Q: What does PET-OMat-S (machine-learned potential) give for SmFeGe (P4/nmm)?
A: The unit-cell volume (Z = 2) is 116.0 Å³.

Q: What does BEEF-vdW give for GaAl3N3As (P3m1)?
A: The volume of the unit cell is 114.1 Å³ and the number of formula units Z is 1.

Q: What does LAK give for TaGe (F-43m)?
A: The unit cell volume (8 atoms) is 206.5 Å³.

Task: estimate the DFT-LDA result for Cs2Mg2CuAgSe4 (C2/m).
Answer: cell volume V (Z = 2) 539.5 Å³

Task: estimate the r2SCAN meta-GGA result for Cu2SnS3 (dicopper tin trisulfide) (Cmc2_1).
Answer: conventional cell volume 479.9 Å³ and number of atoms in the cell 24

Task: estimate the DFT (PBEsol) result for Ga3Al2P4As (R3m).
Answer: conventional cell volume (hexagonal axes, 30 atoms) 622.1 Å³

Q: What does r2SCAN-L give for Y2AlSi2 (C2/m)?
A: The unit cell volume is 201.6 Å³ and the number of formula units Z is 2.

Q: What does r2SCAN meta-GGA give for Bi4Nb10TcTeO36 (P1)?
A: The volume of the unit cell is 672.9 Å³ and the number of atoms in the cell is 52.

Q: What does GFN1-xTB (tight binding) give for Pb4CdTe5 (I4/mmm)?
A: The unit-cell volume is 600.1 Å³ and the number of formula units Z is 2.

Q: What does r2SCAN meta-GGA give for Zr2Co4P3 (P-62m)?
A: The cell volume V is 456.5 Å³ and the number of atoms in the cell is 36.

Task: estimate the r2SCAN+rVV10 result for Ag2InSbO6 (P1).
Answer: conventional cell volume (10 atoms) 131.7 Å³ and volume per atom 13.17 Å³

Q: What does rev-vdW-DF2 give for HfCl2F2 (P2/c)?
A: The unit cell volume (Z = 2) is 231.2 Å³ and the volume per atom is 23.12 Å³.

Task: estimate the DFT (PBEsol) result for chalcopyrite copper indium selenide (I-42d).
Answer: unit cell volume 386.1 Å³ and number of atoms in the cell 16

Task: estimate the PBE+D3(BJ) result for rhombohedral dibismuth triselenide (R-3m).
Answer: unit-cell volume (hexagonal axes, Z = 3) 422.9 Å³ and volume per atom 28.19 Å³

Task: estimate the HISS+SOC result for W3MoN4 (P-6m2).
Answer: unit-cell volume 79.29 Å³, number of formula units Z 1 and volume per atom 9.912 Å³

Task: estimate the r2SCAN meta-GGA result for Nb2HgZn2Al2Si2 (Cmcm).
Answer: unit cell volume (72 atoms) 1166 Å³ and volume per atom 16.19 Å³